crystal & space group & system & theory & remark & result \\
\hline
In1 Pt1 Rh2 Sc4 & R$\bar{3}$m & - & DFT-r2SCAN & - & mean Bader charge (Sc) 1.58 e; mean Bader charge (Rh) -1.68 e; mean Bader charge (Pt) -2.02 e; mean Bader charge (In) -0.93 e \\
Mn3 O8 Ta2 & I4$_{1}$/a & - & DFT-r2SCAN & - & energy of formation -2.59 eV/atom \\
Ag1 Cd2 Ga1 S4 & Pmn2$_{1}$ & F replacing S, Wyckoff position 4b at (0.23, 0.67, 0.61), most favourable chemical potential limit for the defect & r2SCAN with HSE06 band edges & - & formation energy with Fermi level at valence band top (charge +1) -0.16 eV; formation energy with Fermi level at valence band top (charge -1) 3.79 eV \\
Pb(111) contact to single-layer SnSe$_{2}$ & - & - & r2SCAN+rVV10 & - & unrelaxed work of separation 0.629 J/m²; spacing 2.89 Å; work function of the contact 3.93 eV \\
SmBi2O4Cl & P4/mmm & - & DFT-r2SCAN & - & quadrupole coupling size (O) 4.42 MHz; highest NQR line (O) 1.18 MHz; field gradient Vzz (Cl) -0.015 ×10²¹ V/m²; field gradient's asymmetry (Cl) 0.00; quadrupole coupling size (Cl) 0.030 MHz; highest NQR line (Cl) 0.015 MHz \\
Bi4V2O11 & P-1 & Mo on V's site & r2SCAN with HSE06 band edges & further charges may be stable & zero phonon line (hole capture at charge 0) 2.68 eV; relaxation energy (hole capture at charge 0) 0.69 eV; mean phonon energy (hole capture at charge 0) 77 meV; lower bound on the Huang Rhys factor (hole capture at charge 0) 9.0; classical barrier to nonradiative capture (hole capture at charge 0) 1.44 eV; emission peak if radiative (hole capture at charge 0) 1.99 eV \\
Sr2Rh3Sn5 & Ibam & - & DFT-r2SCAN & - & nearest neighbours (Rh–Sn) 2.63 Å; nearest neighbours (Sr–Sn) 3.27 Å \\
Ba2EuNbO6 & Fm-3m & - & DFT-HSE06 & - & electronic permittivity 4.29; refractive index 2.07; birefringence 0.000; reflectance below the gap 0.122; electronic polarisability 19.4 Å³ per formula unit \\
TlPt(PO4)2 & R-3 & - & DFT-r2SCAN & - & site moments (Tl) 0.14 μB; site moments (Pt) 0.11 μB \\
Ir2 Ni1 Pt2 Rh4 & C2/m & - & DFT-r2SCAN & - & mean Bader charge (Ni) 0.35 e; mean Bader charge (Rh) 0.07 e; mean Bader charge (Ir) -0.04 e; mean Bader charge (Pt) -0.27 e \\
Ba3LaAl8 & R3m & - & DFT-r2SCAN & - & nearest neighbours (Al–Al) 2.92 Å; nearest neighbours (La–Al) 3.42 Å; nearest neighbours (Ba–Al) 3.43 Å \\
Au1 Rb1 Te1 & Pmma & - & r2SCAN + spin-orbit coupling & The undoped crystal's own electrons and holes change the coefficient by 10 μV/K or more up to 10¹⁸ per cm³ at 900 K, and the second set's often at heavier doping and lower temperature too. Those values hang on the gap, and on giving electrons and holes the same relaxation time. r2SCAN usually makes a gap too narrow. HSE06 gives these bands a gap of 1.40 eV & undoped conductivity over relaxation time (600 K) 0.00021 ×10¹⁸ per Ω m s; undoped conductivity over relaxation time (900 K) 0.012 ×10¹⁸ per Ω m s \\
Na2HfWO6 & R-3 & - & DFT-r2SCAN & - & energy of formation -2.74 eV/atom \\
Ga-1212 (Sr₂PrCu₂GaO₇) & - & (310)-oriented surface, Cu-terminated, with Sr beneath, from the bulk band edges & DFT-r2SCAN & 4f levels left out & surface ionization energy 4.05 eV \\
Br2 C1 Lu2 & R$\bar{3}$m & - & r2SCAN+rVV10 & - & field gradient Vzz (Lu) 2.87 ×10²¹ V/m²; field gradient's asymmetry (Lu) 0.00; quadrupole coupling size (Lu) 242 MHz; highest NQR line (Lu) 52.0 MHz; field gradient Vzz (C) 0.113 ×10²¹ V/m²; field gradient's asymmetry (C) 0.00 \\
Ga4 Mg1 V2 & I4/mmm & - & DFT-r2SCAN & - & states at the Fermi level per eV per atom of its element (V 3d) 0.37; states at the Fermi level per eV per atom of its element (Ga 4s) 0.012; states at the Fermi level per eV per atom of its element (Ga 4p) 0.095 \\
Fe(100)/InTe(100) junction & - & - & r2SCAN+rVV10 & - & work of separation 1.67 J/m²; shortest distance across 2.62 Å; contact potential -0.44 eV \\
Sb7 Sn1 & Pm & - & r2SCAN+rVV10 & - & volume 30.5 Å³/atom \\
Eu1 Fe4 Sb12 & Im$\bar{3}$ & - & DFT-r2SCAN & - & volume 22.9 Å³/atom \\
Ag2 Ca3 In9 & Immm & - & DFT-r2SCAN & - & plasma frequency 3.35 eV; rms Fermi velocity 6.88 ×10⁵ m/s; resistivity times mean free path 32.9 ×10⁻¹⁶ Ω m²; lowest plasma frequency 2.56 eV; highest plasma frequency 4.16 eV; resistivity times mean free path along best axis 22.5 ×10⁻¹⁶ Ω m² \\
As2 Cs1 Ga2 O7 Rb1 & Imm2 & - & DFT-r2SCAN & - & energy of formation -1.84 eV/atom \\
Cu1 P1 Sn1 & Pnma & - & HSE06+D3 & - & energy of formation -0.06 eV/atom \\
Ca3 Ga4 Sr2 & P2$_{1}$/c & - & DFT-r2SCAN & - & elastic constant (C46) -1.8 GPa \\
Ca2 La1 Nb1 O6 & P2$_{1}$/c & - & DFT-r2SCAN & - & electron mass (along b) 1.3 m_e; electron mass (at 12° from [10−1]) 1.4 m_e; electron mass (at 24° from the normal to the ab plane) 1.7 m_e \\